Calculated properties

When LiCe3Se4 [Pm-3m] is calculated with r2SCAN+rVV10, the unit cell volume (8 atoms) is 211.6 Å³.